crystal & symmetry & case & theory & result \\
\hline
SrCaTi2O6 & Ama2 & - & DFT-HSE06 & theoretical energy band gap 3.64 eV \\
Rb2LiAs7 & R3 & - & HSEsol & theoretical direct gap Eg^dir 1.95 eV; crystal density 3.60 g/cm³; E_hull (compound itself excluded from the hull) 73 meV/atom \\
Mg2ZnO3 & I4/mmm & +2.25% biaxial (001) strain at constant perpendicular cell length & DFT-PBEsol & theoretical minimum direct energy gap 3.025 eV \\
Sr3NiTaO7 & Cmcm & double counting: following, kelvin: 600 & PBEsol+DMFT at 600 K, paramagnetic & theoretical energy gap of the paramagnetic state from dynamical mean-field theory 0.0 eV; largest persistent on-site moment along one axis in the paramagnetic DMFT solution 1.0 Bohr magnetons; largest DMFT instantaneous on-site magnetic moment (z component) 1.37 Bohr magnetons \\